Computed values

Y₂La₃Ge₃ [P6₃/mcm] by r2SCAN -> shortest La–Ge bond length 3.07 Å, shortest Y–Ge bond length 3.20 Å
NbTaMgO₆ [P2₁2₁2] by r2SCAN -> shortest Nb–O bond length 1.80 Å, shortest Ta–O bond length 1.82 Å, shortest Mg–O bond length 2.06 Å
Ti₄SiAsN₂ [P6̄m2] by r2SCAN -> shortest Ti–N bond length 2.11 Å, shortest Ti–As bond length 2.58 Å, shortest Ti–Si bond length 2.66 Å
BiBa₂Sb₂ [P4/mbm] by r²SCAN+rVV10 -> distance between nearest antimony atoms 2.96 Å, shortest Bi–Sb bond length 3.36 Å, shortest Ba–Sb bond length 3.48 Å
MgGa8Al2 [P-1] by r2SCAN -> distance between nearest gallium atoms 2.76 Å, shortest Ga–Al bond length 2.78 Å, shortest Mg–Ga bond length 2.87 Å
Zn₂Cu₂Y [I4/mmm] by r2SCAN -> distance between nearest copper atoms 2.39 Å, shortest Cu–Zn bond length 2.48 Å, shortest Y–Cu bond length 3.01 Å
Zr₅Sb₃P [P6₃/mcm] by r2SCAN -> shortest Zr–P bond length 2.61 Å, shortest Zr–Sb bond length 2.98 Å, distance between nearest zirconium atoms 3.01 Å
Cu₃Y₂La [P4/mmm] by r2SCAN -> shortest Y–Cu bond length 2.95 Å, shortest La–Cu bond length 3.19 Å